| crystal | space group | case | method | remark | result |
|---|---|---|---|---|---|
| Mo1 O6 Sr2 V1 | Fmm2 | - | r2SCAN+U | - | ΔE_hull 16 meV per atom; density 5.68 g/cc |
| Au1 Ge1 P3 Si1 | Cm | - | r2SCAN meta-GGA | - | lattice vibrational free energy at 50 K 46 meV per atom; lattice vibrational free energy at 100 K 42 meV per atom; lattice vibrational free energy at 200 K 27 meV per atom; lattice vibrational free energy at 298 K 3 meV per atom; lattice vibrational free energy at 600 K -112 meV per atom; lattice vibrational free energy at 1000 K -322 meV per atom |
| Ac1 Al8 Fe4 | I4/mmm | - | r2SCAN meta-GGA | - | mean atomic volume 16 Å^3/atom |
| Bi12In19IrO48 | R-3 | gap: own, wavelength: 589, thickness: 500 | r2SCAN with independent particles and r2SCANh's gap, at long wavelengths | - | independent-particle refractive index in the long-wavelength limit 2.21; zero-frequency birefringence at the independent-particle level 0.006 |
| Ca2Pd2Cu | Immm | (100) surface, 4.2 Å film | HISS | doubtful | density of electronic states g(E) within roughly 0.2 eV on either side of the Fermi level 0.473 states/eV per atom |
| RbMg4Sb3 | R-3m | neutral Rb vacancy, 32-atom cell | HSE06 hybrid DFT | - | calculated maximum gap around the Fermi energy 1.110 eV; calculated electronic gap between occupied and empty levels 0.000 eV |
| TiTa3O6 | R-3 | (11-20) surface, ending in O over O (out of TaO2), TaO (out of TaO2) and TaO | r2SCAN+U | - | energy of occupied surface states above the valence band maximum 0.15 eV; isotropic part of the surface stress tensor (positive for tension) -0.3 N/m |
| C26H26S2 | P-1 | - | r2SCAN+rVV10 | - | avg. Bader vol. (C) 9.6 Å³; avg. Bader vol. (H) 7.0 Å³; avg. Bader vol. (S) 25.8 Å³ |
| Co2 Fe1 Ga4 | I4/mmm | under biaxial strain of -1.2% in the (001) plane | DFT (PBEsol) | - | mean atomic volume 13 Å^3/atom |
| C14H10Br2CoN2S2 | P2/c | - | r2SCAN+rVV10 | - | ΔE_hull 250 meV per atom; atomization energy per atom 5.05 eV atom⁻¹; density 2.16 g/cc |
| Mg2 S3 Zn1 | Cc | magnesium vacancy (V_Mg), under growth conditions most conducive to the defect, on the 4a site at (0, 0.08, 0) | r2SCAN with HSE06 band edges | further charges may be stable | energy of formation for net charge +4 with the electron chemical potential at the VBM 0.94 eV; energy of formation for net charge +3 with the electron chemical potential at the VBM 0.55 eV; energy of formation for net charge +2 with the electron chemical potential at the VBM 0.95 eV; energy of formation for net charge 0 with the electron chemical potential at the VBM 2.92 eV; energy of formation for net charge -1 with the electron chemical potential at the VBM 3.86 eV; energy of formation for net charge -2 with the electron chemical potential at the VBM 6.00 eV |
| Ag2 Cd1 S1 Se3 Si1 | Cm | (010) slab, thickness t = 8.2 Å | DFT (PBEsol) | - | surface energy 0.4 J/m^2 |